First-principles data

compound & space group & method & result & lab value \\
\hline
V5GaSb2 & I4/mcm & r²SCAN & ρ 7.23 g/cc; energy relative to the most stable decomposition products 18 meV/atom; cohesive energy of the solid 4.18 eV per atom & - \\
NiAu2In2 & P-3m1, no. 164 & r²SCAN & ρ 11.69 g/cc; average distance from each atom to its closest neighbor 2.725 Å; a-axis lattice constant 4.419 Å; cell length c 5.730 Å; average distance from the Ni site to its 6 nearest neighbors 2.720 Å & - \\
NiInHfTe2 & Pmna, no. 53 & r²SCAN & ρ 7.66 g/cc; energy relative to the most stable decomposition products 203 meV/atom; cohesive energy of the solid 4.08 eV per atom; N(EF) 0.46 per eV per atom & - \\
Sc4SiTe4 & I4/m, no. 87 & r²SCAN & ρ 5.13 g/cc; cohesive energy of the solid 4.35 eV per atom; N(EF) 0.241 per eV per atom & - \\
Sr2CuNiCoFeN4 & P-1, no. 2 & r²SCAN & ρ 4.98 g/cc; energy relative to the most stable decomposition products 121 meV/atom; cohesive energy of the solid 4.39 eV per atom & - \\
GaTiN2 & P3m1 & r²SCAN & ρ 5.56 g/cc; energy relative to the most stable decomposition products 385 meV/atom; cohesive energy of the solid 5.19 eV per atom; N(EF) 0.23 per eV per atom & - \\
RaCa2O3 & P-3m1, no. 164 & r²SCAN & ρ 5.89 g/cc; energy relative to the most stable decomposition products 133 meV/atom; cohesive energy of the solid 5.21 eV per atom & - \\
Ba16CuZn3Ga4N16 & Pmmm, no. 47 & optB86b-vdW & ρ 5.57 g/cc; energy relative to the most stable decomposition products 40 meV/atom; N(EF) 0.31 per eV per atom & - \\
Cu5InGe & P4/mmm & r²SCAN & ρ 8.412 g/cc; average distance from each atom to its closest neighbor 2.487 Å; a-axis lattice constant 3.971 Å; cell length c 6.324 Å; average Cu-site bond length (first coordination sphere) 2.706 Å & - \\
PbP & P-3m1, no. 164 & rev-vdW-DF2 & ρ 8.127 g/cc; average distance from each atom to its closest neighbor 2.796 Å; a-axis lattice constant 3.384 Å; cell length c 9.817 Å; average distance from the Pb site to its 4 nearest neighbors 3.293 Å & - \\
ZnO & Cmmm & r²SCAN & ρ 6.01 g/cc; energy relative to the most stable decomposition products 84 meV/atom; cohesive energy of the solid 3.68 eV per atom & ZnO (P63mc): density 5.61 g/cm³ (bulk); ZnO (hexagonal, P63mc): cohesive energy 3.7563 eV per atom (0 K) \\
MnNi8Zn3N3 & Pmmm, no. 47 & r²SCAN & ρ 8.02 g/cc; energy relative to the most stable decomposition products 30 meV/atom; cohesive energy of the solid 4.15 eV per atom; N(EF) 0.50 per eV per atom & - \\